Within PET-OMat-S (machine-learned potential), ruthenium silicide (Ru2Si) (P6_3/mmc) is found to have a conventional cell volume (6 atoms) of 80.43 Å³.
Within r2SCAN+U, Ca7Ce8Re8GaH48 (Imm2) is found to have a conventional cell volume of 1591 Å³ and a number of atoms in the cell of 144.
Within PBE, ordered Ga0.75Al0.25P0.5Sb0.5 (Pmm2) is found to have a cell volume V of 201.3 Å³ and a number of atoms in the cell of 8.
intermetallic CuNi5In2 (Amm2) was studied in SevenNet-l3i5 (machine-learned potential), where its unit cell volume (16 atoms) equals 211.1 Å³ and its volume per atom equals 13.19 Å³.